Simulation summary

DFT-r2SCAN run on HfFe4Zn8 in I4/mmm finished: mean Bader basin volume (Hf) = 15.8 Å³, mean Bader basin volume (Fe) = 12.9 Å³, mean Bader basin volume (Zn) = 14.3 Å³
DFT-r2SCAN run on SrCaHfSnO6 in F-43m finished: mean Bader basin volume (Sr) = 16.8 Å³, mean Bader basin volume (Ca) = 13.7 Å³, mean Bader basin volume (Hf) = 9.4 Å³, mean Bader basin volume (Sn) = 9.1 Å³, mean Bader basin volume (O) = 14.3 Å³